With r²SCAN, we obtain for NdCu4P2 (R-3m, rhombohedral) a volume of the conventional unit cell (hexagonal axes) of 311.8 Å³ and a number of atoms in the cell of 21.

With SevenNet-l3i5 (machine-learned potential), we obtain for LiRuSe3 (R-3) a volume of the conventional unit cell (hexagonal axes) of 596.2 Å³ and a number of atoms in the cell of 30.

With r²SCAN, we obtain for BiScO3 (bismuth scandium oxide) (R3c, rhombohedral) a volume of the conventional unit cell (hexagonal axes) of 413.7 Å³ and a number of formula units Z of 6.

With MACE-MPA-0 (machine-learned potential), we obtain for HfTiLi2 (P4mm, tetragonal) a volume of the conventional unit cell of 78.34 Å³, a number of formula units Z of 1 and a volume per atom of 19.59 Å³.

With SCAN, we obtain for zabuyelite (Li2CO3) (C2/c) a volume of the conventional unit cell (24 atoms) of 229.2 Å³ and a volume per atom of 9.550 Å³.

Calculations on BaSr4 (R-3m) with r²SCAN yield a volume of the conventional unit cell (hexagonal axes) of 885.9 Å³ and a number of formula units Z of 3.

With GGA-PBEsol, we obtain for HgO (mercury oxide) (P6_3mc, hexagonal) a volume of the conventional unit cell (4 atoms) of 68.58 Å³ and a volume per atom of 17.15 Å³.

With GGA-PBE, we obtain for CdSb (F-43m) a volume of the conventional unit cell (8 atoms) of 279.8 Å³.

Calculations on H2SeO3 (P-1, triclinic) with r2SCAN+D4 yield a volume of the conventional unit cell of 139.0 Å³ and a number of atoms in the cell of 12.

With r2SCAN+rVV10, we obtain for rock-salt titanium mononitride a volume of the conventional unit cell (Z = 4) of 75.79 Å³.

Calculations on Al3GaN2As2 (Amm2, orthorhombic) with r²SCAN yield a volume of the conventional unit cell of 253.2 Å³, a number of formula units Z of 2 and a volume per atom of 15.83 Å³.

Calculations on Ba4CoTaO8 (Cmmm, orthorhombic) with PBE+U yield a volume of the conventional unit cell of 452.2 Å³ and a number of formula units Z of 2.

With GGA-PBEsol, we obtain for LaPb3 (Pm-3m, cubic) a volume of the conventional unit cell (Z = 1) of 116.2 Å³ and a volume per atom of 29.05 Å³.

Calculations on PbSnO3 (lead metastannate) (R3m, rhombohedral) with r2SCAN+rVV10 yield a volume of the conventional unit cell (hexagonal axes, Z = 3) of 205.8 Å³.

Calculations on Ge3S2Te4 (P3m1, trigonal) with rev-vdW-DF2 yield a volume of the conventional unit cell of 224.5 Å³ and a number of atoms in the cell of 9.

With SCAN+rVV10, we obtain for Y6Al2N (Fm-3m) a volume of the conventional unit cell of 877.1 Å³, a number of formula units Z of 4 and a volume per atom of 24.36 Å³.

Calculations on CdAl2Se4 (cadmium aluminum selenide) (Cccm, orthorhombic) with BLYP yield a volume of the conventional unit cell of 770.9 Å³, a number of formula units Z of 4 and a volume per atom of 27.53 Å³.

Calculations on ZrTa2Se4Te2 (P3m1) with r2SCAN+rVV10 yield a volume of the conventional unit cell of 224.1 Å³ and a number of formula units Z of 1.

Calculations on NbIr3 (Pm-3m, cubic) with GGA-PBE yield a volume of the conventional unit cell (Z = 1) of 60.04 Å³.

With r²SCAN, we obtain for CaYCu4Si4 (P4/mmm, tetragonal) a volume of the conventional unit cell of 157.8 Å³ and a number of formula units Z of 1.

Calculations on Mn2RuAl3 (P4/mmm) with HSE (remark: doubtful) yield a volume of the conventional unit cell of 87.14 Å³ and a number of formula units Z of 1.

Calculations on CaSnN2 (R-3m, rhombohedral) with HSE yield a volume of the conventional unit cell (hexagonal axes) of 155.3 Å³ and a number of formula units Z of 3.

With HSE, we obtain for Sr2P (Pnnm, orthorhombic) a volume of the conventional unit cell of 234.4 Å³ and a number of atoms in the cell of 6.

With GGA-PBEsol, we obtain for Ba2SiSe2S2 (P2_1/m, monoclinic) a volume of the conventional unit cell (14 atoms) of 383.7 Å³.

Calculations on Sn4FeAl2O (P-3m1) with GAM (remark: doubtful) yield a volume of the conventional unit cell (Z = 1) of 150.7 Å³ and a volume per atom of 18.84 Å³.

With LDA, we obtain for 1T-TiTe2 (P-3m1) a volume of the conventional unit cell (3 atoms) of 73.96 Å³.

With r2SCAN+rVV10, we obtain for C11H16Ag4I4N4 (P2/c, monoclinic) a volume of the conventional unit cell (Z = 2) of 1052 Å³.

With r²SCAN, we obtain for Ti12FeCo3 (C2/m, monoclinic) a volume of the conventional unit cell of 474.1 Å³ and a number of atoms in the cell of 32.

With r2SCAN+rVV10, we obtain for CsCl-type lead sulphide a volume of the conventional unit cell (2 atoms) of 47.26 Å³.

With GGA-PBEsol, we obtain for In2Al5As4Sb3 (R3m, rhombohedral) a volume of the conventional unit cell (hexagonal axes) of 1134 Å³ and a number of atoms in the cell of 42.

Calculations on Ra5Nb2O10 (C2, monoclinic) with r²SCAN yield a volume of the conventional unit cell of 605.9 Å³ and a number of atoms in the cell of 34.

With PBEsol+D3(BJ), we obtain for C3IN (P2_1/m, monoclinic) (remark: doubtful: it relaxed to a cell whose proportions differ from the given one's by over 8%) a volume of the conventional unit cell (10 atoms) of 196.4 Å³.